{"formula": "Ca2ZnN2", "sg": "I4/mmm", "xc": "HSE06", "Nv*K* (electrons, HSE06)": 8.5, "m*_DOS,e (HSE06) [m_e]": 4.95, "me* (HSE06, lightest direction) [m_e]": 0.80, "assured HSE06 conduction-band complexity factor": 8.5, "assured electron DOS mass mde calculated with the HSE06 hybrid functional [m_e]": 4.95, "valence band complexity factor Nv*K* from HSE06": 1.6}